Computed values

Compound, Space group, Functional, Result
SrS2, C2/c, DFT-PBEsol, unit cell volume 294.4 Å³; number of atoms in the cell 12; volume per atom 24.54 Å³
rhombohedral chromia (Cr2O3), #167, r²SCAN+D4, cell volume (hexagonal axes) 286.2 Å³; number of atoms in the cell 30
rhombohedral CsICl6, #148, DFT-HSE06, "volume of the unit cell (hexagonal axes, Z = 3) 815.9 Å³"
monoclinic Al3BNP3, #8, DFT-r2SCAN, cell volume (Z = 2) 249.3 Å³
CdBiSeS, R3m, mBEEF, cell volume (hexagonal axes) 301.9 Å³; number of formula units Z 3
Cd3Zn2SeTe4, R3m, DFT-HSE06, "cell volume V (hexagonal axes, 30 atoms) 944.6 Å³"
HfMo, Fd-3m, SCAN+rVV10, unit-cell volume 281.5 Å³; number of formula units Z 8
manganese orthosilicate olivine, -, rVV10, volume of the conventional unit cell (28 atoms) 334.6 Å³